{"compound": "ZnTe", "space_group": "F-43m", "system": "at 1.5 GPa", "lab value": "ZnTe (cubic, F-43m) at ambient pressure: linear thermal expansion coefficient 8.19 10⁻⁶/K (283 K); ZnTe (zincblende, F-43m) at ambient pressure: Grüneisen parameter 0.07 (low-temperature limit, from thermal expansion)", "method": "DFT-PBEsol", "remark": "doubtful", "directionally averaged linear coefficient of thermal expansion (CTE) at 300 K [10⁻⁶/K]": 6.468, "macroscopic Grüneisen parameter at 300 K": 0.761}
{"compound": "orthorhombic CdHgSeTe", "space_group": "#25", "method": "DFT-PBEsol", "remark": "doubtful", "directionally averaged linear coefficient of thermal expansion (CTE) at 300 K [10⁻⁶/K]": 4.016}
{"compound": "anatase HfO2", "space_group": "I41/amd", "lab value": "HfO2 (monoclinic, P21/c): linear thermal expansion coefficient 6.3 10⁻⁶/K (ceramic, mean value up to 1200 °C)", "method": "DFT-PBEsol", "remark": "doubtful", "directionally averaged linear coefficient of thermal expansion (CTE) at 300 K [10⁻⁶/K]": 1.409, "macroscopic Grüneisen parameter at 300 K": 0.355}
{"compound": "tetragonal BiSc2Sb", "space_group": "#123", "method": "DFT-PBEsol", "remark": "doubtful: the k-mesh, or the interpolation on it, may be too coarse", "directionally averaged linear coefficient of thermal expansion (CTE) at 300 K [10⁻⁶/K]": 11.62, "macroscopic Grüneisen parameter at 300 K": 1.520}
{"compound": "diamond cubic Si", "space_group": "Fd-3m", "lab value": "linear thermal expansion coefficient 2.6 10⁻⁶/K (diamond cubic, 300 K)", "method": "DFT-PBEsol", "remark": "doubtful", "directionally averaged linear coefficient of thermal expansion (CTE) at 300 K [10⁻⁶/K]": 2.413}
{"compound": "chalcopyrite GaCuTe2", "space_group": "#122", "lab value": "linear thermal expansion coefficient 6.9 10⁻⁶/K (chalcopyrite, 300 K)", "method": "DFT-PBEsol", "remark": "doubtful: differences from other cells or methods may come from unequal k-meshes, smearings or other settings", "directionally averaged linear coefficient of thermal expansion (CTE) at 300 K [10⁻⁶/K]": 8.185, "macroscopic Grüneisen parameter at 300 K": 0.917}
{"compound": "cubic PbSn3Te4", "space_group": "#221", "method": "DFT-PBEsol", "remark": "doubtful", "directionally averaged linear coefficient of thermal expansion (CTE) at 300 K [10⁻⁶/K]": 19.59, "macroscopic Grüneisen parameter at 300 K": 2.199}
{"compound": "rock-salt ScSb", "space_group": "Fm-3m", "method": "PET-OMAD-S (machine-learned potential)", "remark": "doubtful: differences from other cells or methods may come from unequal k-meshes, smearings or other settings", "directionally averaged linear coefficient of thermal expansion (CTE) at 300 K [10⁻⁶/K]": 13.97, "macroscopic Grüneisen parameter at 300 K": 1.766}
{"compound": "YScCu2", "space_group": "Fm-3m", "method": "DFT-PBEsol", "remark": "doubtful", "directionally averaged linear coefficient of thermal expansion (CTE) at 300 K [10⁻⁶/K]": 13.68}
{"compound": "zinc-blende ZnS", "system": "pressure: 10 GPa", "lab value": "ZnS (zincblende, F-43m) at ambient pressure: linear thermal expansion coefficient 6.36 10⁻⁶/K (300 K)", "method": "DFT-PBEsol", "remark": "doubtful", "directionally averaged linear coefficient of thermal expansion (CTE) at 300 K [10⁻⁶/K]": 1.642}
{"compound": "KF", "space_group": "Fm-3m", "system": "at 15 GPa", "lab value": "KF (Fm-3m) at ambient pressure: Grüneisen parameter 1.48 (expansion); KF (cubic, Fm-3m) at ambient pressure: linear thermal expansion coefficient 31.4 10⁻⁶/K", "method": "DFT-PBE", "remark": "doubtful", "directionally averaged linear coefficient of thermal expansion (CTE) at 300 K [10⁻⁶/K]": 9.014, "macroscopic Grüneisen parameter at 300 K": 1.045}
{"compound": "zinc-blende CdS", "space_group": "F-43m", "lab value": "CdS (wurtzite, P63mc): linear thermal expansion coefficient 4 10⁻⁶/K", "method": "DFT-PBEsol", "remark": "doubtful", "directionally averaged linear coefficient of thermal expansion (CTE) at 300 K [10⁻⁶/K]": 3.775}